At the r²SCAN level, GdPdGe (Pmmn) shows an average Gd Bader charge of 1.59 e, an average Pd Bader charge of -0.96 e and an average Ge Bader charge of -0.63 e.
According to r2SCAN+U, Ag2MnF8 (P-3m1) has an average Ag Bader charge of 1.32 e, an average Mn Bader charge of 2.28 e and an average F Bader charge of -0.62 e.
According to r2SCAN+U, Ac6PuO12 (R-3) has an average Ac Bader charge of 2.26 e, an average Pu Bader charge of 2.65 e and an average O Bader charge of -1.35 e.
At the r2SCAN+rVV10 level, PtIrSe4 (P2/m) shows an average Pt Bader charge of 0.13 e, an average Ir Bader charge of 0.25 e and an average Se Bader charge of -0.09 e.
According to r²SCAN, Sc2SiSb (Cmcm) has an average Sc Bader charge of 1.51 e, an average Si Bader charge of -1.43 e and an average Sb Bader charge of -1.59 e.
At the r2SCAN+rVV10 level, La8GeSe3S4 (R-3m) shows an average La Bader charge of 1.57 e, an average Ge Bader charge of -1.91 e, an average Se Bader charge of -1.46 e and an average S Bader charge of -1.57 e.
At the r2SCAN+rVV10 level, BaCuScTe2Se (Cmcm) shows an average Ba Bader charge of 1.40 e, an average Cu Bader charge of 0.26 e, an average Sc Bader charge of 1.73 e, an average Te Bader charge of -1.11 e and an average Se Bader charge of -1.17 e.
At the r2SCAN+rVV10 level, InAlSe3 (P6_1) shows an average In Bader charge of 1.20 e, an average Al Bader charge of 2.22 e and an average Se Bader charge of -1.14 e.
At the r²SCAN level, NbMoPt14 (P4/mmm) shows an average Nb Bader charge of 1.76 e, an average Mo Bader charge of 1.33 e and an average Pt Bader charge of -0.22 e.
At the r²SCAN level, LiSr3AuO6 (R-3c) shows an average Li Bader charge of 0.91 e, an average Sr Bader charge of 1.60 e, an average Au Bader charge of 1.59 e and an average O Bader charge of -1.22 e.
According to r²SCAN, Ti4Ta3Nb4 (C2/m) has an average Ti Bader charge of 0.83 e, an average Ta Bader charge of -0.58 e and an average Nb Bader charge of -0.39 e.
At the r²SCAN level, Sc3PdAl3Si2 (P-62m) shows an average Sc Bader charge of 1.50 e, an average Pd Bader charge of -3.37 e, an average Al Bader charge of 1.35 e and an average Si Bader charge of -2.59 e.
At the r2SCAN+rVV10 level, Cs2NbBr6 (Fm-3m) shows an average Cs Bader charge of 0.86 e, an average Nb Bader charge of 1.97 e and an average Br Bader charge of -0.61 e.
At the r2SCAN+rVV10 level, Rb2NaGaBi2 (Ibam) shows an average Rb Bader charge of 0.72 e, an average Na Bader charge of 0.78 e, an average Ga Bader charge of 0.20 e and an average Bi Bader charge of -1.20 e.
At the r²SCAN level, GdGa6 (P4/nbm) shows an average Gd Bader charge of 1.45 e and an average Ga Bader charge of -0.24 e.
At the r²SCAN level, TiTaSb (I4/mmm) shows an average Ti Bader charge of 1.15 e, an average Ta Bader charge of 0.23 e and an average Sb Bader charge of -1.38 e.
At the r²SCAN level, CrMnB2 (Amm2) shows an average Cr Bader charge of 0.86 e, an average Mn Bader charge of 0.70 e and an average B Bader charge of -0.78 e.
At the r²SCAN level, Na3PaS4 (Cmmm) shows an average Na Bader charge of 0.86 e, an average Pa Bader charge of 2.35 e and an average S Bader charge of -1.24 e.
According to r²SCAN, CaSb10O10S6 (C2/c) has an average Ca Bader charge of 1.66 e, an average Sb Bader charge of 1.68 e, an average O Bader charge of -1.31 e and an average S Bader charge of -0.91 e.
According to r²SCAN, La3Ga4Si2 (C2/m) has an average La Bader charge of 1.40 e, an average Ga Bader charge of -0.60 e and an average Si Bader charge of -0.91 e.
According to r²SCAN, Ti4AlC3 (P6_3/mmc) has an average Ti Bader charge of 1.63 e, an average Al Bader charge of -0.80 e and an average C Bader charge of -1.90 e.
At the r2SCAN+rVV10 level, Cs5AsP4S12 (P4_2/m) shows an average Cs Bader charge of 0.83 e, an average As Bader charge of 0.93 e, an average P Bader charge of 1.41 e and an average S Bader charge of -0.90 e.
According to r²SCAN, TlCuPaS4 (P2_1/m) has an average Tl Bader charge of 0.69 e, an average Cu Bader charge of 0.52 e, an average Pa Bader charge of 2.30 e and an average S Bader charge of -0.88 e.
At the r2SCAN+rVV10 level, C3H7N9O (P2_1/c) shows an average C Bader charge of 1.34 e, an average H Bader charge of 0.50 e, an average O Bader charge of -1.14 e and an average N Bader charge of -0.71 e.